Computed values

We ran MACE-MPA-0 (machine-learned potential) on Ca3Al3Sn2NbO14 in P321 and found that its cell volume (Z = 1) is 306.2 Å³ and its volume per atom is 13.31 Å³.
We ran WC on Tl2LiYI6 in Fm-3m and found that its cell volume is 1539 Å³, its number of formula units Z is 4 and its volume per atom is 38.48 Å³.